{"formula": "Y3MgSc3S8", "sg": "R-3m", "xc": "r²SCAN", "unit cell volume (hexagonal axes, Z = 3) [Å³]": 917.1}
{"formula": "GdMn2Ge2", "sg": "I4/mmm", "xc": "r²SCAN", "unit cell volume (Z = 2) [Å³]": 183.5}
{"formula": "CeCl2F6", "sg": "I-42m", "xc": "r2SCAN+rVV10", "unit cell volume [Å³]": 276.1, "number of atoms in the cell": 18}
{"formula": "Pb3F4Br2", "sg": "P-3m1", "xc": "LDA", "unit cell volume [Å³]": 190.9, "number of formula units Z": 1}
{"formula": "BaAl2Te4", "sg": "P4/nbm", "xc": "HISS", "unit cell volume [Å³]": 497.3, "number of formula units Z": 2}
{"formula": "RbBe2P3O10", "sg": "C2/c", "xc": "r²SCAN", "unit cell volume [Å³]": 846.1, "number of atoms in the cell": 64}
{"formula": "YVSe4", "sg": "I41/a", "xc": "HSE06", "unit cell volume [Å³]": 598.2, "number of formula units Z": 4}
{"formula": "Ca2CdTe3", "sg": "P-3m1", "xc": "PBEsol", "unit cell volume (Z = 1) [Å³]": 179.2}
{"formula": "Ba2In2O5", "sg": "Ima2", "xc": "HSE06", "unit cell volume (Z = 4) [Å³]": 610.6}
{"formula": "Sn2GeSiO8", "sg": "C2", "xc": "MACE-MPA-0+D3(BJ) (machine-learned potential)", "unit cell volume (24 atoms) [Å³]": 388.3}
{"formula": "PbBi2S4", "sg": "Pnma", "xc": "PBEsol, at 300 K with vibrations, on the crystal relaxed again in that", "unit cell volume (Z = 4) [Å³]": 693.3, "volume per atom [Å³]": 24.76}
{"formula": "fcc Pt", "xc": "EAM (force field)", "unit cell volume [Å³]": 60.24, "number of atoms in the cell": 4}
{"formula": "CoInSn2", "sg": "I4/mmm", "xc": "r²SCAN", "unit cell volume [Å³]": 348.2, "number of atoms in the cell": 16}
{"formula": "HfCoAl", "sg": "Pnma", "xc": "r²SCAN", "unit cell volume (12 atoms) [Å³]": 182.6}
{"formula": "Ga4Al2N5Sb", "sg": "Pm", "xc": "PBEsol", "unit cell volume [Å³]": 159.8, "number of formula units Z": 1}
{"formula": "VRh5", "sg": "Amm2", "xc": "r²SCAN", "unit cell volume [Å³]": 162.5, "number of formula units Z": 2}